Within PET-OMat-S (machine-learned potential), GeSi<sub>6</sub>C<sub>7</sub> (space group I-4m2) is found to have a volume of the conventional unit cell of 299.8 Å³ and a number of atoms in the cell of 28.
Within LDA, Hf<sub>3</sub>TaCN<sub>3</sub> (space group Pmmm) is found to have a volume of the conventional unit cell of 88.67 Å³ and a number of atoms in the cell of 8.
Within GGA-PBE, NaGe<sub>2</sub>N<sub>3</sub> (space group Cmc2<sub>1</sub>) is found to have a volume of the conventional unit cell of 302.4 Å³ and a number of formula units Z of 4.
Within r2SCAN+rVV10, C<sub>14</sub>H<sub>13</sub>N<sub>3</sub>O<sub>2</sub>S (space group P-1) is found to have a volume of the conventional unit cell (Z = 2) of 621.1 Å³.
Within r²SCAN, Lu<sub>6</sub>Co<sub>6</sub>Ni<sub>16</sub>Al (space group Fm-3m) is found to have a volume of the conventional unit cell (116 atoms) of 1569 Å³.
Cs<sub>3</sub>LiPu<sub>2</sub>S<sub>6</sub> (space group C2/m) was studied in r2SCAN+rVV10, where its volume of the conventional unit cell equals 685.0 Å³ and its number of atoms in the cell equals 24.
Within r²SCAN, BaNiRhP<sub>2</sub> (space group I-4m2) is found to have a volume of the conventional unit cell (Z = 2) of 192.8 Å³.
Within PET-MAD-S 1.6 (machine-learned potential), CdHg<sub>3</sub>Zn<sub>2</sub>S<sub>6</sub> (space group P3m1) is found to have a volume of the conventional unit cell of 284.3 Å³ and a number of atoms in the cell of 12.
InGa5As3Sb3 (space group P3m1) was studied in LDA, where its volume of the conventional unit cell equals 310.0 Å³ and its number of formula units Z equals 1.
Within GGA-PBE, PtNiSi2 (space group Pmc21) is found to have a volume of the conventional unit cell (Z = 2) of 110.1 Å³.
Ca2RhIr3 (space group R-3m) was studied in r²SCAN, where its volume of the conventional unit cell (hexagonal axes) equals 319.1 Å³ and its number of atoms in the cell equals 18.
Within GGA-PBE, ZrSbS<sub>2</sub> (space group Pmm2) is found to have a volume of the conventional unit cell (Z = 1) of 90.42 Å³ and a volume per atom of 22.60 Å³.
CsMgAuTe2 (space group Cmme) was studied in r²SCAN, where its volume of the conventional unit cell equals 727.9 Å³ and its number of atoms in the cell equals 20.
Within r2SCAN+rVV10, RhZrTe<sub>4</sub> (space group P-3m1) is found to have a volume of the conventional unit cell of 2133 Å³, a number of formula units Z of 13 and a volume per atom of 27.34 Å³.
trigonal silver fulminate (AgNCO) (space group R-3) was studied in GGA-PBEsol, where its volume of the conventional unit cell (hexagonal axes, 72 atoms) equals 1203 Å³.
Mn2ZrSnO6 (space group R3) was studied in PET-OMat-S (machine-learned potential) (remark: not the ground state), where its volume of the conventional unit cell (hexagonal axes, Z = 3) equals 372.9 Å³.
Mg3NiCu2 (space group Cmmm) was studied in r²SCAN, where its volume of the conventional unit cell equals 176.2 Å³ and its number of atoms in the cell equals 12.
ZrTa4H2S (space group P4/nmm) was studied in r²SCAN, where its volume of the conventional unit cell equals 238.2 Å³ and its number of atoms in the cell equals 16.
Ta<sub>3</sub>PdAu<sub>2</sub> (space group P4/mmm) was studied in MACE-MPA-0 (machine-learned potential), where its volume of the conventional unit cell equals 102.5 Å³, its number of formula units Z equals 1 and its volume per atom equals 17.08 Å³.
Within r2SCAN+SOC, TlPSSe2 (space group Immm) is found to have a volume of the conventional unit cell of 553.2 Å³ and a number of atoms in the cell of 20.
TiAs<sub>2</sub>O<sub>6</sub>F<sub>2</sub> (space group P-3) was studied in LDA, where its volume of the conventional unit cell equals 146.0 Å³ and its number of formula units Z equals 1.
Within r2SCAN+rVV10, diindium tritelluride (space group P2/m) is found to have a volume of the conventional unit cell of 721.6 Å³ and a number of atoms in the cell of 20.
Na<sub>3</sub>Cr<sub>2</sub>ZrTe<sub>6</sub> (space group C2/m) was studied in r2SCAN+rVV10, where its volume of the conventional unit cell (Z = 2) equals 651.6 Å³ and its volume per atom equals 27.15 Å³.
V<sub>2</sub>Pt<sub>2</sub>S<sub>6</sub>TeSe (space group Cm) was studied in rVV10, where its volume of the conventional unit cell equals 485.2 Å³ and its number of atoms in the cell equals 24.